First-principles data

Q: What does r²SCAN give for monoclinic Ga₃Ag₇ in C2/m?
A: The mean Bader charge (Ag) is -0.10 e and the mean Bader charge (Ga) is 0.24 e.